First-principles data

Crystal; Space group; Theory; Remark; Result
PbLa2O4; Cmcm; MACE-MPA-0 (machine-learned potential); -; "unit-cell volume 510.8 Å³; number of formula units Z 4"
CdZnCl2Br2; Cm; r2SCAN+D3(BJ); -; "unit-cell volume 299.6 Å³; number of atoms in the cell 12"
BaCaHf2O6; P4/mmm; DFT-PBE; -; "unit-cell volume 143.0 Å³; number of atoms in the cell 10"
CsAg2P; I41/amd; MACE-MPA-0 (machine-learned potential); doubtful: it relaxed to a cell whose proportions differ from the given one's by over 8%; unit-cell volume (16 atoms) 615.0 Å³